Within r²SCAN+rVV10 shifted to the HSE06 gap, Fr2RbScCl6 (Fm-3m) is found to have a lowest photon energy with direct absorption coefficient α_dir ≥ 10 μm⁻¹ of 6.04 eV, a 589 nm absorption coefficient due to k-conserving transitions of 0.00 per μm and a theoretical maximum power conversion efficiency of a 0.5 μm thick solar cell from direct absorption of 0.0 %.

Within r²SCAN shifted to the HSE06 gap, Rb6CdF8 (Fm-3m, cubic) is found to have a lowest photon energy with direct absorption coefficient α_dir ≥ 10 μm⁻¹ of 7.92 eV, a 589 nm absorption coefficient due to k-conserving transitions of 0.00 per μm and a theoretical maximum power conversion efficiency of a 0.5 μm thick solar cell from direct absorption of 0.0 %.

Fr2LiMoF6 (Fm-3m, cubic) was studied in r²SCAN+U shifted to the HSE06 gap, where its lowest photon energy with direct absorption coefficient α_dir ≥ 10 μm⁻¹ equals 7.82 eV, its 589 nm absorption coefficient due to k-conserving transitions equals 0.00 per μm and its theoretical maximum power conversion efficiency of a 0.5 μm thick solar cell from direct absorption equals 0.0 %.

Within r²SCAN shifted to the HSE06 gap, Na2AuP (Cmcm) is found to have a lowest photon energy with direct absorption coefficient α_dir ≥ 10 μm⁻¹ of 1.37 eV and a theoretical maximum power conversion efficiency of a 0.5 μm thick solar cell from direct absorption of 21.2 %.